Calculated properties

crystal, symmetry, system, functional, remark, result
LaAgOSe, P4/nmm, -, r2SCAN, -, volume 20.1 Å³/atom
RbAg3S2, C2/m, electrons, HSE06+SOC, -, Seebeck coefficient at 900 K (doping 1e+19 per cm³) -285 μV/K; Seebeck coefficient at 900 K (doping 1e+20 per cm³) -120 μV/K
B6 Ta1 Ti2 V2, Cmmm, -, r2SCAN, -, states at the Fermi level per eV per atom of its element (Ti 3d) 0.40; states at the Fermi level per eV per atom of its element (Ta 5d) 0.20; states at the Fermi level per eV per atom of its element (V 3d) 0.64; states at the Fermi level per eV per atom of its element (B 2p) 0.038
glassy C52H48 (2.288 g/cm3), -, -, r²SCAN+rVV10, a learned potential made the glass, Young's modulus 301 GPa; mean coordination 3.78; mean bond length 1.500 Å; formation energy 0.190 eV/atom; pressure 28 GPa